Computed values

MgFePt<sub>2</sub> in P4/mmm, tetragonal / EAM (force field) (remark: doubtful: it relaxed to a cell whose proportions differ from the given one's by over 8%) / unit-cell volume 60.39 Å³ / number of atoms in the cell 4 / volume per atom 15.10 Å³
Al<sub>5</sub>NP<sub>3</sub>As in Imm2, orthorhombic / GFN1-xTB (tight binding) / unit-cell volume 389.4 Å³ / number of formula units Z 2
Pt<sub>5</sub>Ge<sub>2</sub> in C2/c, monoclinic / DFT (r2SCAN) / unit-cell volume 444.9 Å³ / number of formula units Z 4
trigonal SrPbZn2O2S2 in P3m1 / DFT (r2SCAN) / unit-cell volume (Z = 1) 154.2 Å³
AuScO<sub>2</sub> in P6<sub>3</sub>/mmc, hexagonal / DFT (PBEsol) / unit-cell volume 108.4 Å³ / number of atoms in the cell 8
Pb in Fm-3m, cubic / DFT (r2SCAN) / unit-cell volume 124.7 Å³ / number of atoms in the cell 4 / volume per atom 31.18 Å³
ScWO4 in Cmmm / DFT (r2SCAN) / unit-cell volume (12 atoms) 138.9 Å³
Mg<sub>2</sub>HfGeO<sub>6</sub> in R3, rhombohedral / DFT (r2SCAN) / unit-cell volume (hexagonal axes) 314.0 Å³ / number of formula units Z 3
Dy<sub>6</sub>Ni<sub>16</sub>Si<sub>7</sub> in R3m, rhombohedral / DFT (r2SCAN) / unit-cell volume (hexagonal axes) 1201 Å³ / number of formula units Z 3
BaCaSbBr in R-3m, rhombohedral / DFT (r2SCAN) / unit-cell volume (hexagonal axes) 931.2 Å³ / number of formula units Z 6 / volume per atom 38.80 Å³
Sn3PbSeS3 in Immm / DFT (r2SCAN) / unit-cell volume (Z = 4) 823.6 Å³
ZnVOF<sub>5</sub> in I4mm, tetragonal / r2SCAN+rVV10 / unit-cell volume 222.1 Å³ / number of formula units Z 2 / volume per atom 13.88 Å³
Sn4TeSe3 in Pm-3m / SevenNet-l3i5 (machine-learned potential) / unit-cell volume 232.3 Å³ / number of atoms in the cell 8
rutile VO2 in P42/mnm / DFT (PBEsol) / unit-cell volume 57.77 Å³ / number of atoms in the cell 6
Cr in Im-3m, cubic / DFT (PBE) / unit-cell volume (2 atoms) 22.99 Å³
Ca<sub>3</sub>Ga<sub>2</sub>As<sub>4</sub> in C2/c, monoclinic / DFT (PBEsol) / unit-cell volume 852.3 Å³ / number of formula units Z 4
HfZrGe<sub>2</sub>O<sub>8</sub> in I-4, tetragonal / DFT (PBE) / unit-cell volume (24 atoms) 256.9 Å³
CsNa<sub>2</sub>YCl<sub>6</sub> in R3, rhombohedral / PET-OMAD-S (machine-learned potential) / unit-cell volume (hexagonal axes) 877.6 Å³ / number of atoms in the cell 30
Sr3Ag4Si2 in C2/m / DFT (r2SCAN) / unit-cell volume (Z = 2) 464.2 Å³
Ir<sub>7</sub>Cd in Fm-3m, cubic / DFT (PBEsol) / unit-cell volume (32 atoms) 463.4 Å³ / volume per atom 14.48 Å³
MgPt in P2<sub>1</sub>3, cubic / PET-OMat-S (machine-learned potential) / unit-cell volume 131.7 Å³ / number of formula units Z 4 / volume per atom 16.46 Å³
FeTaO<sub>4</sub> in C2/m, monoclinic / DFT (r2SCAN) / unit-cell volume (Z = 4) 307.9 Å³ / volume per atom 12.83 Å³
CoO(OH) in P2<sub>1</sub>/c, monoclinic / r2SCAN+U+rVV10 / unit-cell volume 125.3 Å³ / number of formula units Z 4 / volume per atom 7.830 Å³
MnRuOsSb in F-43m, cubic / DFT (r2SCAN) / unit-cell volume (16 atoms) 241.3 Å³ / volume per atom 15.08 Å³
Hg<sub>4</sub>Zn<sub>4</sub>Se<sub>3</sub>S<sub>5</sub> in P1, triclinic / DFT (r2SCAN) / unit-cell volume 379.8 Å³ / number of formula units Z 1
TaRu<sub>2</sub>Al in I-4m2, tetragonal / DFT (PBEsol) / unit-cell volume (8 atoms) 115.9 Å³ / volume per atom 14.49 Å³
211 MAX phase V<sub>2</sub>AlC / hybrid DFT (HSE06) / unit-cell volume (Z = 2) 92.96 Å³
LaC<sub>2</sub> in C2/m, monoclinic / hybrid DFT (HSE06) / unit-cell volume 187.2 Å³ / number of formula units Z 4
CuCd<sub>2</sub> in Fm-3m, cubic / hybrid DFT (HSE06) / unit-cell volume 249.1 Å³ / number of atoms in the cell 12 / volume per atom 20.76 Å³
CaCuGa6 in P4/mmm / DFT (PBEsol) / unit-cell volume 144.5 Å³ / number of formula units Z 1 / volume per atom 18.06 Å³
In<sub>5</sub>P<sub>2</sub>As<sub>2</sub>Sb in Cm, monoclinic / DFT (PBEsol) / unit-cell volume 563.2 Å³ / number of atoms in the cell 20
B2 RhGa in Pm-3m, cubic / TM / unit-cell volume (Z = 1) 27.10 Å³ / volume per atom 13.55 Å³